Calculated properties

We ran a dielectric-dependent hybrid + spin-orbit coupling on the junction between β-Al₀.₂₅In₀.₂₅Ga₁.₅O₃ and β-Al₀.₅In₀.₂₅Ga₁.₂₅O₃ on β-Al₀.₅In₀.₂₅Ga₁.₂₅O₃(010) (remark: this method failed a lab check: barrier for holes) and found that its valence band offset of the first layer with respect to the second layer is -0.073 eV.

We ran r2SCAN+U on Cs₂LiNiF₆ (space group C2/m) and found that its mh* along b is 13 m_0 and its hole band mass in a direction inclined at 6° to [001] is 24 m_0.

When BaTaP₂ (space group R-3m) is calculated with DFT-PBEsol, the elastic modulus C13 is 69.58 GPa, the elastic modulus C33 is 179.1 GPa, the elastic modulus C44 is 82.67 GPa, the Hill-averaged Poisson ratio is 0.259, the vL (polycrystal) is 4.728 km/s and the aggregate shear-wave velocity VS is 2.697 km/s.

When Ca₃GaAs₃ (space group P6₃/m) is calculated with r2SCAN+rVV10, the energy above the ground-state hull is 87 meV atom⁻¹, the atomization energy per atom is 3.82 eV atom⁻¹ and the density ρ is 3.57 g/cm³. Experiment gives Ca3GaAs3 (orthorhombic, Pnma) a density of 4.02 g/cm³ (calculated from X-ray cell).

When silicon monotelluride (space group Cmc2₁) is calculated with r2SCAN+D4, the magnetization M is 0.00 Bohr magnetons per atom.

We ran DFT-PBEsol on ordered Ba₀.₅Sr₀.₅Au₂ (space group Immm) and found that its density of states within about 0.2 eV of the Fermi energy is 0.311 states/eV per atom, its G_VRH is 19.59 GPa, its Hill Young's modulus EH is 52.68 GPa, its Hill-averaged Poisson ratio is 0.344, its vL (polycrystal) is 2.761 km/s and its aggregate shear-wave velocity VS is 1.345 km/s.

When Ca₃TaO₆(21-31) (space group R-3) (outermost layer half a plane of O, subsurface Ta, 2 O and O) is calculated with DFT-r2SCAN, the workfunction is 6.25 eV.

We ran DFT-r2SCAN on SrPtH₄ (space group Immm) and found that its direction-averaged hole mass mh (harmonic mean) is 0.490 m_0.

We ran DFT-r2SCAN on Cu3PSe3S (space group Cm) and found that its energy offset between the first and second valence bands is 0.00 eV.

We ran SevenNet-0 (machine-learned potential) on Co₃AuN (space group P-4m2) (remark: not the ground state) and found that its bulk modulus B is 142 GPa.

We ran DFT-r2SCAN on WFeRh₂ (space group I4/mmm) and found that its reflectivity at 450 nm is 60 %, its reflectivity at 550 nm is 62 %, its reflectivity at 633 nm is 61 % and its reflectivity at 650 nm is 61 %.

We ran r2SCAN with HSE06 band edges on a Zr dopant on a Lu site in Lu₂WO₆ (space group P2/c) (4g site at (0.3, 0.32, 0.92)) (remark: further charges may be stable) and found that its no-phonon line energy for hole trapping by the defect in charge state 0 is 3.74 eV, its structural relaxation energy after a defect of charge 0 captures a hole is 0.83 eV, its average phonon energy for hole capture in charge state 0 is 78 meV, its lower bound on the HR factor for hole capture at charge 0 is 10.7, its classical barrier ΔEb for non-radiative hole capture in the 0 charge state is 2.53 eV and its Eem (radiative h⁺ capture, initial charge 0) is 2.90 eV.

When the neutral Ga vacancy in Ac₃Bi₂Ga₃O₁₂ (space group Ia-3d) (μ_Ga at the Ga-rich limit) is calculated with DFT-r2SCAN, the defect formation energy is 5.71 eV.

When Be₃(AsO₄)₂ (space group C2/c) is calculated with DFT-r2SCAN, the Be–O nearest-neighbor distance is 1.56 angstrom and the As–O nearest-neighbor distance is 1.65 angstrom.

When SrPtGe3 (space group I4mm) is calculated with DFT-HSE06, the lowest q = 0 optical phonon frequency ν_opt (minus sign if imaginary) is 93.08 cm⁻¹.

We ran PET-OMAD-S (machine-learned potential) on Ti₅Zn (space group P4/mmm) (remark: doubtful: it relaxed to a cell whose proportions differ from the given one's by over 8%) and found that its elastic modulus C44 is 60.82 GPa, its Hill-averaged Poisson ratio is 0.356, its vL (polycrystal) is 5.208 km/s, its aggregate shear-wave velocity VS is 2.464 km/s and its θD from the mean sound velocity is 327.3 K.

We ran DFT-HSE06 on Cu2ZnSnSeS3 (space group Cm) and found that its formation energy is -0.57 eV atom⁻¹.

We ran DFT-r2SCAN on HfCuIn (space group Cmcm) and found that its mean imaginary part of the interband dielectric function from 800 to 2500 nm is 25.

We ran r2SCAN+rVV10 on HoICl₂ (space group C2/m) and found that its bulk modulus B is 14 GPa.

We ran rSCAN on CdPtH₆ (space group R-3) and found that its direction-averaged hole mass mh (harmonic mean) is 0.428 m_0.

We ran optB86b-vdW on CaCrMnP₂ (space group I-4m2) (remark: doubtful: it includes the strain energy of another functional's geometry) and found that its formation energy is -0.75 eV atom⁻¹.

When Ga3AlAs3Bi (space group R3m) is calculated with DFT-PBEsol (remark: metallic, and in good metals electrons carry most of the heat; the lattice part leaves out scattering by electrons, so may be too high), the lowest q = 0 optical phonon frequency ν_opt (minus sign if imaginary) is 31.48 cm⁻¹, the lattice thermal conductivity at 300 K, averaged over x, y and z is 9.357 W m⁻¹ K⁻¹, the κL (⊥ c, 300 K) is 12.09 W m⁻¹ K⁻¹ and the κl,avg (300 K, no isotope scattering) is 9.447 W m⁻¹ K⁻¹.

We ran RPA+ on HSE06's orbitals on interstitial Ni (Niᵢ) diffusion in gallium(III) phosphide (q=0) and found that its migration energy barrier for 3D percolation is 0.61 eV.

We ran GFN1-xTB (tight binding) on zinc-blende AlP (space group F-43m) (+3% biaxial strain in the (111) plane, other dimensions held) and found that its energy difference ΔE with respect to the unstrained lattice is 18.50 meV atom⁻¹ and its average in-plane stress (tensile positive) is 4.348 GPa.